{"formula": "BaSiP2", "sg": "C2/c", "case": "P vacancy", "xc": "a hydrogen-like model (on r2SCAN's band mass)", "remark": "a hydrogen-like estimate", "donor level below the CBM (HSE06) [eV]": 0.01}